Compound & Symmetry & Method & Remark & Result \\
\hline
As1 Cu1 Pt1 S2 & Cmc2$_{1}$, no. 36 & HSE06 with spin–orbit coupling & - & undoped Seebeck coefficient at 300 K in the density-of-states scattering model -92 uV/K; undoped Seebeck coefficient at 600 K in the density-of-states scattering model 60 uV/K; undoped Seebeck coefficient at 900 K in the density-of-states scattering model 106 uV/K \\
SbS2 & C2/m & HSE06 with spin–orbit coupling & - & undoped Seebeck coefficient at 900 K in the density-of-states scattering model -627 uV/K \\
Bi3 La1 Mg3 & R$\bar{3}$, no. 148 & r2SCAN with spin–orbit coupling & The undoped crystal's own electrons and holes change the coefficient by 10 μV/K or more up to 10¹⁸ per cm³ at 600 K and up to 10¹⁹ at 900 K, and the second set's often at heavier doping and lower temperature too. Those values hang on the gap, and on giving electrons and holes the same relaxation time. r2SCAN usually makes a gap too narrow. HSE06 gives these bands a gap of 0.48 eV & undoped Seebeck coefficient at 300 K in the density-of-states scattering model 850 uV/K; undoped Seebeck coefficient at 600 K in the density-of-states scattering model 445 uV/K; undoped Seebeck coefficient at 900 K in the density-of-states scattering model 306 uV/K \\
As1 Au1 Ge1 & C2, no. 5 & HSE06 with spin–orbit coupling & - & undoped Seebeck coefficient at 300 K in the density-of-states scattering model -417 uV/K; undoped Seebeck coefficient at 600 K in the density-of-states scattering model -118 uV/K; undoped Seebeck coefficient at 900 K in the density-of-states scattering model -20 uV/K \\